With DFT (r2SCAN), we obtain for YAlO3 (space group Pmc21) a Kurtz–Perry effective second-harmonic generation coefficient d_KP of 0.45 pm/V, a max. d_SHG (all polarizations parallel) of 0.88 pm/V and a Miller's ratio of 0.023 pm/V.

With hybrid DFT (HSE06), we obtain for Cs3AtCl2 (space group P-3m1) a theoretical minimum vertical gap between the valence and conduction bands of 4.31 eV, a theoretical E_g (with SOC) of 3.45 eV and a theoretical min. direct gap (incl. SOC) of 3.45 eV.

With r²SCAN+rVV10, we obtain for C10H4N2S2 (space group P-1, #2) an elastic tensor component C24 of 9.0 GPa, an elastic tensor component C25 of 4.6 GPa, an elastic tensor component C26 of -6.9 GPa, an elastic tensor component C34 of 8.2 GPa, an elastic tensor component C35 of 3.5 GPa and an elastic tensor component C36 of -0.3 GPa.

With r²SCAN+rVV10 with HSE06 band edges, we obtain for the hexagonal WSe2(0001)/orthorhombic SrCO3(001) interface a hole barrier from WSe2 into SrCO3 of 0.79 eV and an electron barrier from SrCO3 into WSe2 of -4.20 eV.

With LAK, we obtain for CrRuO4 (space group I41md, #109) a D_calc of 5.70 g cm⁻³ and a DOS at E_F of 0.06 per eV per atom.

Calculations on a S vacancy in Sb2Te2S (space group R-3m, #166) (in the growth regime where the defect forms most readily) with r²SCAN+rVV10 with HSE06 band edges yield a charge-state +2 formation energy (E_F at the VB maximum) of 0.46 eV, a charge-state +1 formation energy (E_F at the VB maximum) of 0.91 eV and a charge-state 0 formation energy (E_F at the VB maximum) of 1.37 eV.

With DFT (r2SCAN), we obtain for V2CH2 (space group C2/m) a net magnetization of 0.0 Bohr magnetons per atom.

Calculations on BaPb2TeO6 (space group P21/c, #14) with DFT (r2SCAN) yield an E_above_hull of 30 meV atom⁻¹, a cohesive energy per atom of 4.36 eV per atom, a D_calc of 7.68 g cm⁻³ and a formation energy E_f calculated with spin–orbit coupling (SOC) of -1.594 eV per atom.

With r²SCAN+rVV10, we obtain for Tl4SiS4 (space group Cc, #9) a band gap pressure coefficient of -49.2 meV/GPa, a theoretical ∂E_g/∂(ln V) of 1.12 eV, a theoretical direct-gap volume deformation potential a_V of 3.05 eV and an incompressibility K of 22.7 GPa.

Calculations on Sr2PdPt4In3 (space group P-4m2, #115) with DFT (r2SCAN) yield a bulk modulus B_0 of 96 GPa.

With DFT (r2SCAN), we obtain for Zr2V3Mn (space group R-3m, #166) a Curie point T_c of 620 K, a T_MFA of 1160 K, a θ_CW of -1710 K and a total magnon bandwidth W_mag of 569 meV.

With r²SCAN+rVV10, we obtain for a fcc Ni(111)/hexagonal CdSe(10-10) stack (remark: this method failed a lab check: work of separation) a work of interfacial separation of 1.47 J/m².